compound	space group	system	functional	remark	result
Ag5AsSe4Cl2	Amm2	-	r2SCAN+rVV10	-	size of the Cl NMR quadrupolar coupling C_Q 11.4 MHz; maximum chlorine nuclear quadrupole resonance (NQR) frequency 5.73 MHz
MgHgSn2As4	I-4	-	r2SCAN+rVV10 shifted to the HSE06 gap	-	ordinary refractive index at 589 nm 4.62; refractive index n in the crystallographic c direction at λ = 589 nm 4.32
Mo3Al2Si4	C2	-	r2SCAN	-	unscreened free-electron (Drude) plasma energy 2.66 eV; minimum unscreened plasma energy over polarizations 1.98 eV; lowest plasmon energy ħω_pl 21.37 eV; total solar absorptance of an opaque surface 55 %; T_lum (film thickness 10 nm) 23 %; width of the energy range where the principal components of Re ε differ in sign 0.00 eV
SrCo(AsO4)(OH)	P212121	-	r2SCAN+U	-	G 44.8 GPa; Young's modulus E 115 GPa; Poisson coefficient 0.28; crystal density 4.72 g/cc; hydrostatic bulk modulus 87.6 GPa; universal anisotropy 0.23
Ti5Nb5Ge6	Amm2	-	r2SCAN	-	Ti–Ti nearest-neighbor distance 2.57 Å; Nb–Ge nearest-neighbor distance 2.62 Å; Ti–Ge nearest-neighbor distance 2.62 Å
amorphous SiO2-B2O3-Al2O3 (molar ratio 67.5:20.5:11.9)	-	-	r2SCAN+rVV10	a learned potential made the glass	vibrational specific heat (harmonic, T = 100 K) 0.283 J/g·K; vibrational specific heat (harmonic, T = 150 K) 0.437 J/g·K; vibrational specific heat (harmonic, T = 200 K) 0.569 J/g·K; vibrational specific heat (harmonic, T = 250 K) 0.683 J/g·K; vibrational specific heat (harmonic, T = 300 K) 0.780 J/g·K; vibrational specific heat (harmonic, T = 400 K) 0.931 J/g·K
Rb2Tl2Te2Se	C2/m	-	r2SCAN+rVV10	-	electric field gradient V_zz at Te -15.9 ×10²¹ V/m²; electric field gradient V_zz at Se 50.0 ×10²¹ V/m²; selenium electric field gradient (EFG) asymmetry parameter 0.03
TlPuSe4	P4/nbm	-	r2SCAN+rVV10 shifted to the HSE06 gap	-	refractive index in the long-wavelength limit 2.89; clamped-ion dielectric permittivity ε(∞) 8.34; real part of the complex refractive index at 589 nm 3.04; long-wavelength birefringence 0.516; birefringence Δn at 589 nm 0.366; direct optical absorption onset E_onset at 1 μm⁻¹ 1.74 eV
Ca5Pb3	P63/mcm	(10-11) slab, 10.4 Å slab	PBEsol	-	VBM depth below vacuum 2.27 eV
V2RuAg	P4/nmm	-	r2SCAN	-	heat of formation -0.08 eV/atom
SrLu2Se4	Pnma	-	r2SCAN+rVV10 shifted to the HSE06 gap	-	refractive index in the long-wavelength limit 2.51; clamped-ion dielectric permittivity ε(∞) 6.28; real part of the complex refractive index at 589 nm 2.67; long-wavelength birefringence 0.052; birefringence Δn at 589 nm 0.073; direct optical absorption onset E_onset at 1 μm⁻¹ 3.06 eV
TbNi10Si2	P4/nmm	-	r2SCAN	-	electric field gradient V_zz at Si -3.03 ×10²¹ V/m²; silicon electric field gradient (EFG) asymmetry parameter 0.52
AgInSi2As4	I-4	-	r2SCAN+rVV10	-	heat of formation -0.12 eV/atom
CuScS2	R3m	-	r2SCAN	-	average electron effective mass 0.81 mₑ
YFeGe2O7	C2/m	-	r2SCAN+U	-	slope of E_g versus pressure -4.1 meV/GPa; calculated band gap volume deformation potential 0.43 eV; calculated V(∂E_g^dir/∂V) 0.23 eV; logarithmic volume derivative of the magnetic moment 0.04; hydrostatic bulk modulus 106 GPa
KCu4(PO4)3	P-1	-	r2SCAN	-	E_hull 2 meV per atom; cohesive energy per atom 4.82 eV/atom; crystal density 4.04 g/cc
Sn5SSe2Te2	R-3m	-	SOGGA11-X	doubtful	calculated E_gap 0.82 eV
ZnAlNO	Pca21	-	r2SCAN	-	static relative permittivity 8.7
Mg4In5	I4/mmm	-	r2SCAN	-	interband contribution to ε_2 at 3 eV 4.0; interband contribution to ε_2 at 5 eV 0.98
ZnSnF6	R-3	Al on Zn's site	r2SCAN with HSE06 band edges	further charges may be stable	number of singly occupied orbitals in the +1 charge state 0.00; number of singly occupied orbitals in the 0 charge state 1
Ca3Sc2TaN6	C2/m	-	r2SCAN	-	elastic stiffness constant C44 104 GPa; elastic stiffness constant C55 105 GPa; elastic stiffness constant C66 115 GPa; elastic stiffness constant C15 -7.3 GPa; elastic stiffness constant C25 9.0 GPa; elastic stiffness constant C35 0.7 GPa
Cs2U3RuO12	R-3m	-	r2SCAN	-	valence-band separation E_v1 − E_v2 within the VBM spin channel 0.52 eV
leningradite PbCu3V2O8Cl2	-	T = 300 K	r2SCAN	-	frequency at which the normalised accumulated lattice thermal conductivity for 100 nm crystallites reaches 50% 72 cm-1; frequency at which the normalised accumulated lattice thermal conductivity for 100 nm crystallites reaches 90% 302 cm-1
Na2In2GeSe6	Cc	-	r2SCAN+rVV10	-	slope of E_g versus pressure -69.7 meV/GPa; calculated band gap volume deformation potential 1.48 eV; calculated V(∂E_g^dir/∂V) 1.39 eV; hydrostatic bulk modulus 21.2 GPa
HgAsP	R3m	-	r2SCAN+rVV10	-	Hg root mean square displacement (1D RMSD) at 0 K 0.059 Å; As root mean square displacement (1D RMSD) at 0 K 0.046 Å; P root mean square displacement (1D RMSD) at 0 K 0.054 Å
BaMg4Ag2	P42/mnm	-	r2SCAN	-	interband contribution to ε_2 at 3 eV 5.5; interband contribution to ε_2 at 5 eV 2.0
La5Zn2Ga5	C2/m	-	r2SCAN	-	abs. cross section per particle volume (small sphere in water, 400–700 nm) 18 μm²/μm³; abs. cross section per particle volume (small sphere in water, 700–1350 nm) 5.9 μm²/μm³
KNdTe2	R-3m	holes	r2SCAN+SOC	-	Seebeck coefficient α for a doping density of 1e+18/cm³ at 900 K 576 μV/K; Seebeck coefficient α for a doping density of 1e+19/cm³ at 900 K 383 μV/K; Seebeck coefficient α for a doping density of 1e+20/cm³ at 900 K 204 μV/K; Seebeck coefficient α for a doping density of 1e+21/cm³ at 900 K 82 μV/K
Föppl-structure lithium peroxide	-	electrons	r2SCAN+SOC	-	Seebeck coefficient α for a doping density of 1e+18/cm³ at 300 K -534 μV/K; Seebeck coefficient α for a doping density of 1e+19/cm³ at 300 K -337 μV/K; Seebeck coefficient α for a doping density of 1e+20/cm³ at 300 K -156 μV/K; Seebeck coefficient α for a doping density of 1e+21/cm³ at 300 K -46 μV/K
Li2USn3Se6	C2/m	-	r2SCAN+rVV10	-	Li–Se nearest-neighbor distance 2.81 Å; U–Se nearest-neighbor distance 2.82 Å; Sn–Se nearest-neighbor distance 2.90 Å
Au3In4	C2/m	-	r2SCAN	-	width of the energy range where the principal components of Re ε differ in sign 0.00 eV; mean imaginary dielectric constant ε₂ due to interband transitions at wavelengths of 800 to 2500 nm 34
CaHgPb	P63/mmc	-	HSE06	-	calculated E_gap 0.00 eV